First-principles data

With HSE06, we obtain for Ac2MgS4 (Pnma) a total spin moment per formula unit of 0.00 μB.
With GGA-PBEsol, we obtain for triclinic zinc manganese niobium oxide Zn2MnNbO6 (P1, #1) (remark: other calculations of this phase find no net moment) a total spin moment per formula unit of 4.0 μB.
Calculations on cubic intermetallic Ca4Pt7Ga6 (Im-3m, #229) with r²SCAN yield a total spin moment per formula unit of 0.00 μB.
With WC, we obtain for tetragonal UPTe (P4/nmm, #129) (remark: another spin order may be lower) a total spin moment per formula unit of 1.63 μB.
Calculations on tetragonal KSiBO4 (I-4, #82) with r²SCAN yield a total spin moment per formula unit of 0.00 μB.
With r²SCAN+U, we obtain for Co(VO)2(PO4)2 (P21/c) a total spin moment per formula unit of 0.00 μB.
Calculations on Mn2SeTe (R3m) with r²SCAN (remark: not the ground state) yield a total spin moment per formula unit of 9.99 μB.
With HSE06, we obtain for monoclinic intermetallic NiPt4 (C2/m, #12) (remark: other calculations of this phase find no net moment) a total spin moment per formula unit of 2.87 μB.
Calculations on Hf2Ir2Co2ZnIn (P-4m2) with TPSS (remark: other calculations of this phase find no net moment) yield a total spin moment per formula unit of 1.13 μB.
With r²SCAN, we obtain for Y2ScZrO (P4/mmm) a total spin moment per formula unit of 0.00 μB.
Calculations on GdFe2Si2 (I4/mmm) with HSE06 (remark: doubtful) yield a total spin moment per formula unit of 6.32 μB.
With HSEsol, we obtain for orthorhombic bismuth indium aluminum selenide Bi11In20AlSe48 (F222, #22) a total spin moment per formula unit of 0.00 μB.
With GGA-PBEsol, we obtain for cubic intermetallic AgNi (Pm-3m, #221) a total spin moment per formula unit of 0.18 μB.
Calculations on tetragonal strontium gold germanide SrAu2Ge2 (I4/mmm, #139) with r²SCAN+rVV10 yield a total spin moment per formula unit of 0.00 μB.
With r²SCAN+U+rVV10, we obtain for FeTiSnO6 (P2/m) a total spin moment per formula unit of 0.00 μB.
With r²SCAN+rVV10, we obtain for monoclinic rubidium yttrium hafnium oxide RbY3Hf2O9 (P21/m, #11) a total spin moment per formula unit of 0.00 μB.